Calculated properties

DFT (r2SCAN) predicts that PdHfO4 (No. 10) has a net magnetic moment of 0.00 μB per formula unit.